First-principles data

| crystal | symmetry | functional | result |
|---|---|---|---|
| C2H14CuF8N2O4V2 | P-1 | r2SCAN+U+rVV10 | mean local plus induced spin moment per Cu atom 1 Bohr magnetons; mean local plus induced spin moment per V atom 1 Bohr magnetons |
| zirconium germanate | I4_1/amd | DFT (r2SCAN) | E_form -2.83 eV per atom |